compound	symmetry	case	functional	remark	result
tetragonal Ba₅Sb₂OSe	P4/mmm	(001) surface plane, Ba termination above Sb, from the bulk band edges	HSE06 hybrid DFT	-	surface ionization energy 3.23 eV
rhombohedral ScWN₃	R3c	vacancy on the N sublattice (VN)	r2SCAN with HSE06 band edges	further charges may be stable	transition level above valence band (+3/+1) 2.33 eV; transition level below conduction band (+3/+1) 0.11 eV
tetragonal Ag₂TaNbO₆	P4/mmm	-	r2SCAN meta-GGA	-	field gradient's asymmetry (Nb) 0.00; quadrupole coupling size (Nb) 0.085 MHz; highest NQR line (Nb) 0.014 MHz
C26H24CoF2N8O10	P-1	-	r2SCAN+rVV10	-	volume 9.2 Å³ per atom